Formula  Symmetry  Case  Theory  Remark  Result
Ti3Pd5  P4/mmm  +2.4% uniaxial strain along [100]  PBEsol  -  volume 15.1 Å³/atom
CsZnF4  C2/c  -  r2SCAN  -  average electron effective mass 2.40 m₀
YBiV2O8  I-4m2  at 600 K  r2SCAN  -  phonon frequency below which 50% of the heat is carried for a grain size of 100 nm 63 cm-1; phonon frequency below which 90% of the heat is carried for a grain size of 100 nm 337 cm-1
CoGaCr2O6  #146  -  r²SCAN+U  -  μ_Co 0.15 μB
W3MoSe8  #187  -  phonons at Γ and the response to a field (r²SCAN+rVV10)  -  static dielectric constant used in AMSET 12.1; effective PO phonon energy ħω_PO 34 meV
Cd3Zn2S4Te  Imm2  neutral Zn-on-Cd antisite (site 1 of 3), 30-atom cell, from the pure elements  HSE06  -  formation energy E_f -0.22 eV
FrNa2AsSe4  #121  -  PBEsol  -  volume 32.0 Å³/atom
AuZn2AlTe4  #121  -  mBJ  -  average electron effective mass 0.14 m₀
interface between PtSi and ZnTe(110)  -  -  r2SCAN  -  interface energy per unit area 0.800 J/m²
K2Sn2PSb  #156  -  MS2  -  calculated minimum direct energy gap 0.236 eV
HfSi2GeO8  Cmm2  -  PBEsol  -  ΔH_f -2.58 eV per atom
EuPb2Bi  #123  -  r²SCAN+rVV10  -  R(450 nm) 69 %; R(550 nm) 75 %; R(633 nm) 74 %; R(650 nm) 74 %
Sc2Ge  #129  -  r2SCAN  -  average interband ε₂ between 800 and 2500 nm 17
Ta2Pd9Zn  #123  -  r2SCAN  -  density of states at the Fermi level with spin-orbit coupling 0.20 per eV per atom
DyMoO4Cl  #12  O_Cl center, in the growth that favours it most  r²SCAN with HSE06 band edges  -  formation energy ΔE_f with the Fermi level at the center of the bandgap 2.11 eV
Bi2MgTiO6 (bismuth magnesium titanate)  #1  -  r2SCAN  -  dominant Raman mode frequency 56 cm-1; % of total integrated Raman intensity in the dominant peak 21; scattering efficiency of the strongest Raman line 800 ×10⁻⁹ per cm per sr; summed Raman efficiency ΣS_i (all peaks) 3800 ×10⁻⁹ per cm per sr; average electronic contribution to the dielectric constant 4.96
Rb3TbSc2Se6  C2/m  -  r²SCAN+rVV10  -  ΔH_f -1.92 eV per atom
MgGeP2  I-42d  -  r2SCAN  -  bulk elastic modulus 71 GPa
TiV3Ge2C2  P3m1  -  r2SCAN  -  elastic constant C11 292 GPa; elastic constant C12 119 GPa; elastic constant C13 139 GPa; elastic constant C33 313 GPa; elastic constant C44 159 GPa; elastic constant C14 -1.7 GPa
amorphous GeO2  -  interstitial Ag, mean over sites  HSE06  this method failed its lab check; a learned potential made the glass  (+/-) thermodynamic transition level above the valence band edge 4.31 eV; (+/-) thermodynamic transition level below the conduction band edge 0.92 eV
SrMgF4  Cmcm  -  r2SCAN  -  V_zz at the Sr nucleus 8.58 ×10²¹ V/m²; η_Q(Sr) 0.56; absolute value of eQV_zz/h at the strontium nucleus 63.3 MHz; highest NQR transition frequency for Sr 10.3 MHz; V_zz at the Mg nucleus 1.02 ×10²¹ V/m²; η_Q(Mg) 0.01
TlAl(CO3)2  #148  -  r2SCAN  -  average electron effective mass 0.99 m₀
CuV2Te2O10  #2  -  r²SCAN shifted to the HSE06 gap  -  RI at 589 nm (vibration direction 33° from a) 2.31; index of refraction at 589 nm along a principal axis tilted 57° from b 2.43; principal refractive index at 589 nm (axis inclined 46° to c) 2.59
Y4Ni3Ir  Pmm2  -  r2SCAN  -  C_abs/V of a small sphere in water (400–700 nm) 16 μm²/μm³; C_abs/V of a small sphere in water (700–1350 nm) 4.4 μm²/μm³
Ba2SeS  #59  -  r²SCAN+rVV10  -  elastic constant C11 75.2 GPa; elastic constant C12 15.1 GPa; elastic constant C13 40.4 GPa; elastic constant C22 100 GPa; elastic constant C23 15.0 GPa; elastic constant C33 75.1 GPa
SrWON2  #1  -  r2SCAN  -  volume 12.9 Å³/atom
RaSnS2  #14  -  r²SCAN+rVV10  -  ⟨V_Bader⟩(Ra) 30.9 Å3; ⟨V_Bader⟩(Sn) 27.9 Å3; ⟨V_Bader⟩(S) 31.8 Å3
(111)-oriented ZrMo3B2C2 surface  #38  -  r2SCAN  -  E_surf 2.00 J/m²
Sc3Ni2Cd  #123  -  PET-OMat-S (machine-learned potential)  -  elastic modulus C44 47.22 GPa; Poisson's ratio from the Hill-averaged bulk and shear moduli 0.301; longitudinal acoustic velocity (polycrystalline average) 4.951 km/s; isotropic aggregate V_S 2.639 km/s; θ_D from elastic constants 334.9 K
VRh3  Pm-3m  -  HSE06  -  calculated bandgap 0.00 eV
ScCuSi  #189  -  HSE06 with spin–orbit coupling  -  intrinsic Seebeck coefficient along the a axis at 300 K -10 uV/K; intrinsic Seebeck coefficient along the a axis at 600 K -15 uV/K; intrinsic Seebeck coefficient along the a axis at 900 K -12 uV/K; undoped thermopower at 300 K with ∇T along c -9 uV/K; undoped thermopower at 600 K with ∇T along c -16 uV/K; undoped thermopower at 900 K with ∇T along c -16 uV/K
SrPdAu  Imma  -  r2SCAN  -  imaginary part of the interband dielectric function at 0.5 eV 30; imaginary part of the interband dielectric function at 0.75 eV 48; imaginary part of the interband dielectric function at 1 eV 46; imaginary part of the interband dielectric function at 1.25 eV 31; imaginary part of the interband dielectric function at 1.5 eV 24; imaginary part of the interband dielectric function at 2 eV 18